Calculations on AgO$_{11}$P$_3$V$_2$ [C2/c] with r2SCAN+U and HSE06 yield a static dielectric constant κ of 11.4.